Simulation summary

Ba-I / PBE+D3 / elastic tensor component C33 12.4 GPa / elastic tensor component C44 11.0 GPa / elastic tensor component C66 11.0 GPa [expt.: C44 = 10 GPa (bcc)]